Q: What does PET-MAD-S 1.6 (machine-learned potential) give for CuRb3I2 in No. 71?
A: The unit cell volume (12 atoms) is 579.6 Å³ and the volume per atom is 48.30 Å³.

Task: estimate the r2SCAN result for Ta8Ge in No. 139.
Answer: unit cell volume (18 atoms) 318.8 Å³ and volume per atom 17.71 Å³

Q: What does EAM (force field) give for Ni2Pt in No. 139?
A: The conventional cell volume (6 atoms) is 71.00 Å³ and the volume per atom is 11.83 Å³.

Task: estimate the PBE result for W6C5 in No. 12.
Answer: cell volume 243.6 Å³ and number of formula units Z 2